Calculated properties

hybrid DFT (HSE06) gives the La 3d5/2 core level of orthorhombic lanthanum indate (Pnma) a core-electron binding energy (CEBE) measured from the VB top of 827.29 eV. hybrid DFT (HSE06) predicts that the Ta 4f7/2 core level of sulvanite-type copper tantalum sulfide has a core-electron binding energy (CEBE) measured from the VB top of 22.82 eV. hybrid DFT (HSE06) predicts that the Nb 3d5/2 core level of CaNb2O6 (Pbcn) has a core-electron binding energy (CEBE) measured from the VB top of 202.67 eV. DFT (r2SCAN) gives the O 1s core level of cubic Pt$_2$Sc$_2$O$_7$ (Fd-3m) (reference: IrO2, in space group 136) a core-electron binding energy (CEBE) measured from the VB top of 528.98 eV, a core-level shift of -1.02 eV, an initial-state shift of -1.95 eV and a final-state screening contribution to the chemical shift of 0.93 eV. DFT (r2SCAN) gives the O 1s core level of monoclinic KMoO$_3$(IO$_3$) (P2$_1$/c) (reference: IrO2, in space group 136) a core-electron binding energy (CEBE) measured from the VB top of 528.18 eV, a core-level shift of -1.82 eV, an initial-state shift of -3.17 eV and a final-state screening contribution to the chemical shift of 1.35 eV. DFT (r2SCAN) predicts that the Cd 3d core level of cadmium telluride (reference: cadmium, in space group 194) has a core-electron binding energy (CEBE) measured from the VB top of 404.62 eV, a core-level shift of -0.58 eV, an initial-state shift of -1.38 eV and a final-state screening contribution to the chemical shift of 0.80 eV.